When a WTiCrO6(100) slab (space group P42nm) (outermost layer 3 O, subsurface CrTiW, from the bulk band edges) is calculated with r2SCAN+U, the surface ionization energy is 6.40 eV. When AlZr2N MAX phase is calculated with r2SCAN, the density is 5.65 g/cm³, the energy above competing phases is 57 meV/atom, the cohesive energy is 6.14 eV/atom and the states at Fermi level is 0.37 per eV per atom. We ran r2SCAN on RhCaP (space group P21/c) and found that its nearest neighbours (Rh–P) is 2.25 Å and its nearest neighbours (Ca–Rh) is 2.99 Å. We ran r2SCAN with HSE06 band edges on the aluminum vacancy in Al2Ca2O5 (space group Fmmm) (Wyckoff site 8g, x = 0.32, y = 0, z = 0) and found that its emission width at 300 K (electron capture at charge -2) is 0.75 eV. We ran r2SCAN+rVV10 on Na3TlTh2Te6 (space group C2/m) and found that its energy above hull is 43 meV/atom, its cohesive energy is 3.99 eV/atom, its density is 6.11 g/cm³ and its formation energy with spin-orbit coupling is -1.191 eV/atom. When a Fm-3m Pt(111)/Cmcm BaPdS2(110) stack is calculated with r2SCAN+rVV10 (remark: this method failed a lab check: work of separation), the work of separation is 1.32 J/m². We ran r2SCAN on BaY2CuO5 (space group Pnma) and found that its vibrational free energy (50 K) is 53 meV/atom, its vibrational free energy (100 K) is 51 meV/atom, its vibrational free energy (200 K) is 40 meV/atom, its vibrational free energy (298 K) is 20 meV/atom, its vibrational free energy (600 K) is -79 meV/atom and its vibrational free energy (1000 K) is -267 meV/atom. When GaBiCaO4 (space group Cmcm) is calculated with r2SCAN, the theoretical least direct gap with spin-orbit coupling is 2.20 eV.